Calculated properties

the ZnSe(110) (F4̄3m)/Ag₂O(110) (Pn3̄m) interface was studied in r2SCAN+rVV10, where its interfacial work of separation equals 1.08 J m-2, its shortest interatomic distance across the interface equals 1.92 Å and its interface dipole (ID) equals 0.87 eV.
Within DFT-r2SCAN, Pd₂KO₃ [R3̄m] (300 K) is found to have a cubic-to-harmonic force ratio in percent at classical thermal displacements of 16, a 100 × τ_4ph⁻¹/τ_total⁻¹ for heat-carrying modes of 10 and a percent of lattice heat conduction due to interband phonon tunneling of 2.
Within r2SCAN+rVV10 with HSE06 band edges, the interface between In(101) and Si₂N₂O(110) is found to have a Schottky barrier to the conduction band of 4.25 eV.
HgCd₃STe₃ [Pm] (under 1.5 GPa) was studied in Stillinger-Weber (force field), where its lowest optical phonon frequency at Γ (imaginary shown as negative) equals 45.36 1/cm.
Within r2SCAN with HSE06 band edges, a vacant boron site in Ra₂B₅O₉I [Pnn2] (4c site (0.26, 0.99, 0.13), most favorable growth conditions for this defect) (remark: further charges may be stable) is found to have an E_form (E_F at midgap) of 5.16 eV.
Within DFT-r2SCAN, In₈PtLa₂ [P4/mmm] is found to have a shear modulus G of 34.1 GPa, a Young modulus of 87.0 GPa, a ν of 0.28, a D_calc of 8.24 g/cm^3, a bulk modulus of 64.7 GPa and an elastic anisotropy (universal index) of 0.03.
Cu₈Ru [I4/mmm] (under 9 GPa) was studied in DFT-PBEsol, where its DOS within ~0.2 eV of E_F equals 0.654 states/eV per atom.
a Cu/BeTe(110) Schottky junction was studied in DFT-r2SCAN, where its energy per unit interface area equals 1.17 J m-2.
Within DFT-r2SCAN, In₆La₅Ba [P2/m] is found to have an electric field gradient (EFG) V_zz at barium nuclei of -6.14 ×10²¹ V/m², an asymmetry parameter η of the Ba EFG tensor of 0.76, a Ba quadrupolar coupling constant C_Q (absolute value) of 35.0 MHz and a position of the highest-frequency peak in the barium NQR spectrum of 19.2 MHz.
Within DFT (LDA), Cd₃MgS₂Se₂ [R3̄m] is found to have a DOS within ~0.2 eV of E_F of 0.103 states/eV per atom.
Nb₂CaO₆ [C2/m] was studied in HSEsol, where its speed of sound (shear waves, polycrystal) equals 3.516 km s⁻¹ and its Debye temperature Θ_D from the average sound velocity equals 490.9 K.
a film of amorphous Ta₀.₉Hf₀.₁O₂.₄₅ on Si₃Ge was studied in DFT-r2SCAN (remark: a learned potential made the glass; this method failed its lab check), where its volumetric mass density of the gate dielectric equals 7.038 g/cm^3 and its high-frequency dielectric constant of the insulator equals 3.941.